Calculated properties

According to r2SCAN meta-GGA, rock-salt TaC (space group #225) has a volume of the conventional unit cell (Z = 4) of 88.80 Å³.